| crystal | space group | method | remark | magnetic moment [μB/atom] |
|---|---|---|---|---|
| tetragonal CsGaCl4 | I41/a, tetragonal | optB86b-vdW | - | 0.00 |
| rhombohedral Mg2WTe2Cl4 | R3m, rhombohedral | r2SCAN meta-GGA | - | 0.00 |
| hexagonal HgNbTe2 | P-6m2, hexagonal | r2SCAN+rVV10 | the magnetic order is undecided | 0.00 |
| orthorhombic Gd6PdGa3 | Immm, orthorhombic | r2SCAN meta-GGA | - | 4.76 |
| monoclinic Na2Zn3SnAs4 | Cm, monoclinic | r2SCAN meta-GGA | - | 0.00 |
| hexagonal Ni12Zn2P7 | P-6, hexagonal | r2SCAN meta-GGA | - | 0.00 |
| rhombohedral CuCoO3 | R-3, rhombohedral | r2SCAN+U | - | 0.00 |
| orthorhombic ordered LaNiSb0.5P0.5 | Pmmn, orthorhombic | GGA-PBE | - | 0.00 |
| cubic CoBe4Al | F-43m, cubic | GGA-PBE | - | 0.00 |
| InRhO3 perovskite | - | r2SCAN meta-GGA | - | 0.00 |
| rhombohedral LuThAsS | R3m, rhombohedral | r2SCAN meta-GGA | - | 0.00 |
| rhombohedral CsIn4I5 | R-3m, rhombohedral | r2SCAN+rVV10 | - | 0.00 |
| hexagonal Na5CaSnSb | P-6m2, hexagonal | r2SCAN+rVV10 | - | 0.00 |
| tetragonal MgBeC | P4/nmm, tetragonal | r2SCAN meta-GGA | - | 0.00 |
| tetragonal ordered Cs0.5Na0.5Au | P4/mmm, tetragonal | r2SCAN meta-GGA | - | 0.00 |
| rhombohedral Rb2LiVCl6 | R-3m, rhombohedral | r2SCAN+U | the magnetic order is undecided | 0.20 |
| trigonal CuSbTe2 | P3m1, trigonal | HSE06 hybrid DFT | - | 0.00 |
| rhombohedral TiP2O6 | R-3, rhombohedral | r2SCAN meta-GGA | - | 0.00 |
| rhombohedral RbIrTe2 | R-3m, rhombohedral | r2SCAN+rVV10 | - | 0.00 |
| rhombohedral Cs2Zn2W3O12 | R3, rhombohedral | r2SCAN meta-GGA | - | 0.00 |
| Ba2YO3Cl | P4/nmm | r2SCAN meta-GGA | - | 0.00 |
| monoclinic FeCr2O7 | C2, monoclinic | PBE+U | - | 0.00 |
| monoclinic Cs2NiSe6 | C2/m, monoclinic | r2SCAN+rVV10 | - | 0.00 |
| cubic Sr2CuH6 | Fm-3m, cubic | r2SCAN meta-GGA | - | 0.00 |